Cs5GeO3N2H3 [Pc, #7]
functional: r2SCAN meta-GGA
unit cell volume (Z = 2): 651.3 Å³
volume per atom: 23.26 Å³

CdHg3Se2Te2 [R3m, #160]
functional: r2SCAN meta-GGA
unit cell volume (hexagonal axes, 24 atoms): 778.4 Å³

BiSr2I [R-3m, #166]
functional: HSE06 hybrid DFT
volume of the unit cell (hexagonal axes): 498.0 Å³
number of atoms in the cell: 12
volume per atom: 41.50 Å³

ScYO3 [P21/m, #11]
functional: r²SCAN+rVV10
unit cell volume: 124.7 Å³
number of atoms in the cell: 10
volume per atom: 12.47 Å³

Mn3Cr2V [P4/mmm, #123]
functional: r²SCAN+rVV10
conventional cell volume (Z = 1): 66.37 Å³

GeSiC2 [R3m]
functional: DFT (PBEsol)
unit cell volume (hexagonal axes): 138.5 Å³
number of atoms in the cell: 12
volume per atom: 11.54 Å³

Ni3Fe3O8 [Imma]
functional: r²SCAN+U
volume of the unit cell (Z = 4): 576.2 Å³

Al23Gd6B [I4/mmm, #139]
functional: PBE+U
cell volume: 1138 Å³
number of atoms in the cell: 60

W2SiC [Pmm2, #25]
functional: r2SCAN meta-GGA
unit cell volume: 52.31 Å³
number of formula units Z: 1

GaInN2 [P3m1, #156]
functional: PET-OMat-S (machine-learned potential)
unit cell volume: 55.62 Å³
number of formula units Z: 1

Ga3ZnAu2 [Pn-3m, #224]
functional: r²SCAN+SOC
unit cell volume: 221.0 Å³
number of formula units Z: 2

Li2Y2MoO5 [P-1]
functional: r2SCAN meta-GGA
conventional cell volume: 457.2 Å³
number of formula units Z: 4
volume per atom: 11.43 Å³

Sr3Zn6Sb2As4 [C2/m]
functional: PW91
unit cell volume (30 atoms): 740.2 Å³

Ta3W2Mo2 [P-1]
functional: EAM (force field)
cell volume V: 116.3 Å³
number of atoms in the cell: 7
volume per atom: 16.61 Å³

FeLi2P2S6 [P312, #149]
functional: DFT (PBEsol)
conventional cell volume (11 atoms): 196.8 Å³

TaVN2 [P-6m2]
functional: vdW-DF-cx
cell volume V: 38.64 Å³
number of atoms in the cell: 4
volume per atom: 9.660 Å³